Computed values

formula & space group & case & method & remark & result \\
\hline
monoclinic V3O5F & Pc & - & r²SCAN+U & - & volume 10 Å³/atom \\
monoclinic Mg2Rh4Ga3 & C2/m & - & r²SCAN & - & mean interband ε2 from 800 to 2500 nm 23 \\
Co4Ge & C2/c & spins ferromagnetic & r²SCAN & - & net magnetic moment 1.3 μB/atom \\
cubic ordered CdTe0.75Se0.25 & P-43m & - & r²SCAN + SOC & - & valence split off energy 0.74 eV; valence spin splitting 0.00 meV; conduction spin splitting 0.00 meV \\
hexagonal Ba10Ge7O3 & P-6m2 & - & r²SCAN & - & states at the Fermi level per eV per atom of its element (Ba 5d) 0.35; states at the Fermi level per eV per atom of its element (Ge 4s) 0.010; states at the Fermi level per eV per atom of its element (Ge 4p) 0.34; states at the Fermi level per eV per atom of its element (O 2p) 0.040 \\
orthorhombic BaZn2Si2O7 & Cmcm & - & r²SCAN & - & rms displacement along one axis at 298 K (Ba) 0.106 Å; rms displacement along one axis at 298 K (Zn) 0.092 Å; rms displacement along one axis at 298 K (Si) 0.081 Å; rms displacement along one axis at 298 K (O) 0.106 Å \\
tetragonal SrSc2In9 & P4/mmm & - & r²SCAN & - & states at the Fermi level 0.50 per eV per atom \\
a-Y24.7Zr6.7Si3.4Hf2.6O62.5 & - & - & r²SCAN+rVV10 & a learned potential made the glass & density 5.30 g/cm³ \\
MgTaRu2 & P4/mmm & - & PBEsol+SOC & - & calculated band gap 0.0 eV \\
Na2Cr2AsS6 & C2/m & - & HSE & - & calculated band gap 0.8 eV \\
monoclinic CoRh2Pt3 & P21/m & - & r²SCAN & - & nearest neighbours (Co–Pt) 2.66 Å; nearest neighbours (Rh–Pt) 2.66 Å; nearest neighbours (Pt–Pt) 2.68 Å \\
zircon (ZrSiO4) & - & complex formed by N at the O position and P at the Si position & HSE & - & metastable transition level above valence band (0/-1) 6.19 eV; metastable transition level below conduction band (0/-1) 0.26 eV; metastable transition level above valence band (-1/-2) 5.84 eV; metastable transition level below conduction band (-1/-2) 0.62 eV \\
Y3Mg3ZnAl2 & P-62m & - & r²SCAN & - & shear modulus 32.1 GPa; Young's modulus 81.5 GPa; Poisson ratio 0.27; density 3.64 g/cm³; hydrostatic bulk modulus 59.0 GPa; universal anisotropy index 3.2 \\
CuInO(PO4) & Pnma & - & r²SCAN & - & formation energy -1.9 eV/atom \\
monoclinic CoNiPd4 & C2/m & - & r²SCAN & - & plasma frequency 4.67 eV; rms Fermi velocity 4.40 ×10⁵ m/s; resistivity times mean free path 11.3 ×10⁻¹⁶ Ω m²; lowest plasma frequency 2.69 eV; highest plasma frequency 6.08 eV; resistivity times mean free path along best axis 6.74 ×10⁻¹⁶ Ω m² \\
trigonal PmSnSbO6 & P-31c & - & r²SCAN & - & electron mass (in the ab plane) 0.38 m_e; electron mass (along c) 0.47 m_e \\
monoclinic Sn2VF6 & C2/m & - & r²SCAN+U+rVV10 & - & field gradient Vzz (Sn) -16.6 ×10²¹ V/m²; field gradient's asymmetry (Sn) 0.35; field gradient Vzz (V) 2.27 ×10²¹ V/m²; field gradient's asymmetry (V) 0.25; quadrupole coupling size (V) 2.85 MHz; highest NQR line (V) 0.607 MHz \\
(11-20) epsilon′-iron monohydride surface & - & 6.5 Å thick layer & r²SCAN & - & density of states within about 0.2 eV of the Fermi level 0.325 states/eV per atom; spin polarisation near the Fermi level -51.77 %; largest spin moment on one atom 2.718 μB \\
orthorhombic strontium yttrium oxide & Cmcm & Y vacancy & HSE & - & transition level above valence band (+3/+2) 0.56 eV; transition level below conduction band (+3/+2) 4.14 eV; transition level above valence band (+2/+1) 0.84 eV; transition level below conduction band (+2/+1) 3.86 eV; transition level above valence band (+1/0) 1.03 eV; transition level below conduction band (+1/0) 3.67 eV \\
Sc3GaN2 & P63/mmc & - & r²SCAN & - & volume 14 Å³/atom \\
tetragonal Cs3RbN6Br2 & P4 & - & HSE & - & calculated band gap 5.2 eV \\
orthorhombic BiMg2O2(AsO4) & Cmcm & free holes & r²SCAN + SOC & - & Seebeck coefficient at 300 K (doping 1e+18 per cm³) 733 μV/K; Seebeck coefficient at 300 K (doping 1e+19 per cm³) 535 μV/K; Seebeck coefficient at 300 K (doping 1e+20 per cm³) 337 μV/K; Seebeck coefficient at 300 K (doping 1e+21 per cm³) 147 μV/K \\
monoclinic GaAl4BAs6 & Cm & - & HSE & - & calculated smallest direct gap 1.359 eV \\
rhombohedral LaMoN3 & R3c & - & r²SCAN & - & static dielectric constant 67 \\
CaPr2YZn2 & P21/m & - & r²SCAN & - & shear modulus 18 GPa; Young's modulus 46 GPa \\
amorphous YO0.91N0.39 gate dielectric on Ga2AsP & - & - & r²SCAN with hybrid band edges & a learned potential made the glass; this method failed its lab check & hole barrier 0.884 eV \\
trigonal WMo2Te2Se4 & P3m1 & - & r²SCAN+rVV10 & - & energy above hull 39 meV/atom; cohesive energy 4.54 eV/atom; density 7.63 g/cm³; formation energy with spin-orbit coupling -0.507 eV/atom \\
Ta2Al3 & C2/m & - & r²SCAN & - & colour CIELAB (L*) 77; colour CIELAB (a*) 1; colour CIELAB (b*) 4; colour CIELAB (C*) 4 \\
MnGaGe & P4/nmm & -2.4% uniaxial strain along [100], other dimensions held & GGA-PBEsol & - & lowest optical phonon at the zone centre (negative if imaginary) 97.50 cm⁻¹ \\
orthorhombic BaDy2S4 & Pnma & calculated at 300 K & r²SCAN+rVV10 & - & median speed (heat carriers along the best direction) 1.8 km/s; median lifetime (heat carriers along the best direction) 12 ps \\
CsAmSe2 & R-3m & - & r²SCAN+rVV10 & - & net magnetic moment 1.5 μB/atom \\
(201) orthorhombic Ca4Mn2O7 surface & Cmce & CaO termination above 2 O, Ca, Mn and O, from the bulk band edges & r²SCAN+U & - & surface electron affinity 1.3 eV \\